Simulation summary

Compound  Space group  System  observed  Theory  Theoretical electronic band gap [eV]
tetragonal ZnSiAs2  I-42d  same cell size and shape as ZnSiP2  unstrained ZnSiAs2 (chalcopyrite, I-42d): band gap 1.7 eV (298 K)  TASK  1.57
triclinic C16H15N3O2S  P-1  -  -  r2SCAN+rVV10  4.01
orthorhombic Mg2HgTe3  Pnnm  -  -  DFT-HSE06  1.94
LaNi2TaO6  R3  -  -  DFT-r2SCAN  2.39